Compound  Symmetry  Method  Result
CaZrO3  I4/mcm  TM  unit-cell volume (20 atoms) 264.7 Å³; volume per atom 13.24 Å³
ordered PbGe0.5Si0.5  Pmm2  PET-OMAD-S (machine-learned potential)  unit-cell volume (4 atoms) 121.9 Å³; volume per atom 30.48 Å³
CoPd3Au2Sn8  Pm  r2SCAN  unit-cell volume (14 atoms) 297.6 Å³
AlNiIrMn  Pmmm  PET-OMat-S (machine-learned potential)  unit-cell volume 52.45 Å³; number of formula units Z 1
CdBi2Se3Br2  C2/m  r2SCAN  unit-cell volume 515.2 Å³; number of atoms in the cell 16; volume per atom 32.20 Å³
wurtzite zinc sulfide  P6_3mc  LDA  unit-cell volume 73.82 Å³; number of formula units Z 2; volume per atom 18.46 Å³
Sr2Ca4Te3Se3  C2/m  PBEsol  unit-cell volume 714.6 Å³; number of atoms in the cell 24
tetragonal lead tungstate  -  PET-MAD-S 1.6 (machine-learned potential)  unit-cell volume (Z = 4) 359.3 Å³
OsW  Pnma  PBE  unit-cell volume 122.5 Å³; number of atoms in the cell 8
Cu2GeS3  Cmc21  r2SCAN  unit-cell volume 439.0 Å³; number of formula units Z 4
RhInSc6Bi8Sr16O48  P-1  r2SCANh  unit-cell volume 1094 Å³; number of formula units Z 1
SrGeO3  P-1  r2SCAN+rVV10  unit-cell volume 481.2 Å³; number of atoms in the cell 30